Calculated properties

1. a-TiHfYOx (Ti:Hf:Y = 65:25:10): r2SCAN+rVV10 (remark: a learned potential made the glass) vibrational entropy at 300 K 2.19 k_B per atom, energy of zero-point motion 72.1 meV atom⁻¹
2. RbTiBr3 (No. 194): PBEsol+DMFT linear specific heat coefficient γ 63.70 mJ/(mol K²)
3. Bi6TeO12 (R-3): r2SCAN+rVV10 phonon entropy at 50 K 61 J/(mol K), phonon entropy at 100 K 167 J/(mol K), phonon entropy at 200 K 359 J/(mol K), phonon entropy at 298 K 505 J/(mol K), phonon entropy at 600 K 804 J/(mol K), phonon entropy at 1000 K 1039 J/(mol K)
4. La2Y2Ru (C2/m): r2SCAN energy above hull (E_hull) 66 meV atom⁻¹, cohesive energy (E_coh) 4.65 eV/atom, electronic density of states at the Fermi level N(E_F) 0.93 per eV per atom, bare Sommerfeld coefficient 11.00 mJ/(mol K²), density 5.75 g/cm^3
5. CuCrGeS4 (No. 74): r2SCAN phonon entropy at 50 K 11.2 J/(mol K), phonon entropy at 100 K 46.2 J/(mol K), phonon entropy at 200 K 121.1 J/(mol K), phonon entropy at 298 K 179.9 J/(mol K), phonon entropy at 600 K 294.0 J/(mol K), phonon entropy at 1000 K 381.5 J/(mol K)
6. cobalt monotelluride (CoTe) (No. 194): PBEsol+DMFT linear specific heat coefficient γ 5.948 mJ/(mol K²)
7. HfCrNb2C4 (C2/m), on the lattice of TiCrNb2C4: PBEsol+DMFT linear specific heat coefficient γ 23.552 mJ/(mol K²)
8. ilmenite-type TlSbO3: r2SCAN+rVV10 constant-volume heat capacity (Cv, 50 K) 29.5 J/(mol K), constant-volume heat capacity (Cv, 100 K) 49.5 J/(mol K), constant-volume heat capacity (Cv, 200 K) 79.0 J/(mol K), constant-volume heat capacity (Cv, 298 K) 97.0 J/(mol K), constant-volume heat capacity (Cv, 600 K) 116.0 J/(mol K), constant-volume heat capacity (Cv, 1000 K) 121.5 J/(mol K)